triclinic Ta₃S₅ (space group P1) by r²SCAN → energy above hull 0.0 meV/atom, cohesive energy 6.07 eV/atom, states at Fermi level 0.05 per eV per atom, unenhanced Sommerfeld coefficient 0.88 mJ/(mol K²), density 8.05 g/cm³, formation energy with spin-orbit coupling -1.235 eV/atom
tetragonal Zr₂Pt₂Zn (space group P4/mbm) by r²SCAN → energy above hull 110 meV/atom, cohesive energy 5.76 eV/atom, states at Fermi level 0.60 per eV per atom, unenhanced Sommerfeld coefficient 7.05 mJ/(mol K²), density 11.34 g/cm³, formation energy with spin-orbit coupling -0.912 eV/atom
tetragonal BaMgNiGa₂ (space group P4/mmm) by r²SCAN → energy above hull 128 meV/atom, cohesive energy 3.12 eV/atom, states at Fermi level 0.35 per eV per atom, unenhanced Sommerfeld coefficient 4.20 mJ/(mol K²), density 5.47 g/cm³
monoclinic Y₂PtZn₂ (space group C2/m) by r²SCAN → energy above hull 67 meV/atom, cohesive energy 4.12 eV/atom, states at Fermi level 0.69 per eV per atom, unenhanced Sommerfeld coefficient 8.15 mJ/(mol K²), density 7.87 g/cm³, formation energy with spin-orbit coupling -0.739 eV/atom
CaPd2SiP (space group I4mm) by r²SCAN → energy above hull 26 meV/atom, cohesive energy 4.58 eV/atom, states at Fermi level 0.38 per eV per atom, unenhanced Sommerfeld coefficient 4.50 mJ/(mol K²), density 6.13 g/cm³
Sc2SbSe (space group P-6m2) by r²SCAN → energy above hull 44 meV/atom, cohesive energy 4.73 eV/atom, states at Fermi level 0.45 per eV per atom, unenhanced Sommerfeld coefficient 4.28 mJ/(mol K²), density 5.15 g/cm³, formation energy with spin-orbit coupling -1.449 eV/atom
tetragonal Sc₃ZrCu₂ (space group P4/mmm) by r²SCAN → energy above hull 31 meV/atom, cohesive energy 4.42 eV/atom, states at Fermi level 0.78 per eV per atom, unenhanced Sommerfeld coefficient 10.98 mJ/(mol K²), density 5.08 g/cm³
tetragonal Ca₂Au₃ZnSn₄ (space group P4̄m2) by r²SCAN → energy above hull 55 meV/atom, cohesive energy 3.37 eV/atom, states at Fermi level 0.28 per eV per atom, unenhanced Sommerfeld coefficient 6.6 mJ/(mol K²), density 8.50 g/cm³, formation energy with spin-orbit coupling -0.484 eV/atom
orthorhombic Fe₃CoP₂ (space group Pmc2₁) by r²SCAN → energy above hull 75 meV/atom, cohesive energy 4.55 eV/atom, states at Fermi level 0.18 per eV per atom, unenhanced Sommerfeld coefficient 2.58 mJ/(mol K²), density 7.30 g/cm³
TaW2Mo5 (space group I4/mmm) by r²SCAN → energy above hull 6 meV/atom, cohesive energy 6.58 eV/atom, states at Fermi level 0.48 per eV per atom, unenhanced Sommerfeld coefficient 8.96 mJ/(mol K²), density 13.38 g/cm³, formation energy with spin-orbit coupling -0.069 eV/atom
tetragonal MnPd₁₂Ag₃ (space group P4/mmm) by r²SCAN → energy above hull 12 meV/atom, cohesive energy 3.93 eV/atom, states at Fermi level 0.90 per eV per atom, unenhanced Sommerfeld coefficient 34.1 mJ/(mol K²), density 11.23 g/cm³
tetragonal Mn₂MoAl (space group P4/mmm) by r²SCAN → energy above hull 125 meV/atom, cohesive energy 4.00 eV/atom, states at Fermi level 0.59 per eV per atom, unenhanced Sommerfeld coefficient 5.60 mJ/(mol K²), density 6.63 g/cm³
V2Ni6Rh (space group C2/m) by r²SCAN → energy above hull 34 meV/atom, cohesive energy 4.94 eV/atom, states at Fermi level 1.00 per eV per atom, unenhanced Sommerfeld coefficient 21.15 mJ/(mol K²), density 9.15 g/cm³
tetragonal HfTiPd₆ (space group P4/mmm) by r²SCAN → energy above hull 12 meV/atom, cohesive energy 5.21 eV/atom, states at Fermi level 0.19 per eV per atom, unenhanced Sommerfeld coefficient 3.52 mJ/(mol K²), density 11.76 g/cm³, formation energy with spin-orbit coupling -0.756 eV/atom
orthorhombic YPt₂Sn (space group Cmcm) by r²SCAN → energy above hull 48 meV/atom, cohesive energy 5.72 eV/atom, states at Fermi level 0.31 per eV per atom, unenhanced Sommerfeld coefficient 2.96 mJ/(mol K²), density 12.3 g/cm³, formation energy with spin-orbit coupling -1.000 eV/atom
AgSb2TeSe3 (space group R-3m) by r2SCAN+rVV10 → energy above hull 78 meV/atom, cohesive energy 2.91 eV/atom, states at Fermi level 0.43 per eV per atom, unenhanced Sommerfeld coefficient 7.07 mJ/(mol K²), density 5.94 g/cm³, formation energy with spin-orbit coupling -0.139 eV/atom
tetragonal LaSc₂Al₃ (space group P4/mmm) by r²SCAN → energy above hull 46 meV/atom, cohesive energy 4.22 eV/atom, states at Fermi level 0.52 per eV per atom, unenhanced Sommerfeld coefficient 7.32 mJ/(mol K²), density 3.93 g/cm³
tetragonal Ru₂TaAl (space group P4/mmm) by r²SCAN → energy above hull 77 meV/atom, cohesive energy 6.79 eV/atom, states at Fermi level 0.09 per eV per atom, unenhanced Sommerfeld coefficient 0.80 mJ/(mol K²), density 11.74 g/cm³, formation energy with spin-orbit coupling -0.760 eV/atom
Ba2Ca4Ni (space group I4/mmm) by r²SCAN → energy above hull 92 meV/atom, cohesive energy 2.38 eV/atom, states at Fermi level 0.53 per eV per atom, unenhanced Sommerfeld coefficient 8.68 mJ/(mol K²), density 2.45 g/cm³
monoclinic Hf₃IrSi₃ (space group C2/m) by r²SCAN → energy above hull 44 meV/atom, cohesive energy 6.69 eV/atom, states at Fermi level 0.42 per eV per atom, unenhanced Sommerfeld coefficient 6.93 mJ/(mol K²), density 11.6 g/cm³, formation energy with spin-orbit coupling -0.944 eV/atom
orthorhombic HfCoRhPt (space group Pmmm) by r²SCAN → energy above hull 20 meV/atom, cohesive energy 6.32 eV/atom, states at Fermi level 0.38 per eV per atom, unenhanced Sommerfeld coefficient 3.56 mJ/(mol K²), density 14.9 g/cm³, formation energy with spin-orbit coupling -0.768 eV/atom
Ni2Pt5Cu2 (space group C2/m) by r²SCAN → energy above hull 61 meV/atom, cohesive energy 5.15 eV/atom, states at Fermi level 1.04 per eV per atom, unenhanced Sommerfeld coefficient 22.05 mJ/(mol K²), density 16.52 g/cm³, formation energy with spin-orbit coupling -0.085 eV/atom
tetragonal Ti₄NiZn (space group P4/mmm) by r²SCAN → energy above hull 0.0 meV/atom, cohesive energy 4.38 eV/atom, states at Fermi level 0.69 per eV per atom, unenhanced Sommerfeld coefficient 9.78 mJ/(mol K²), density 5.72 g/cm³
trigonal Hf₄CNS₂ (space group P3̄m1) by r²SCAN → energy above hull 79 meV/atom, cohesive energy 7.04 eV/atom, states at Fermi level 0.33 per eV per atom, unenhanced Sommerfeld coefficient 6.16 mJ/(mol K²), density 11.42 g/cm³, formation energy with spin-orbit coupling -1.563 eV/atom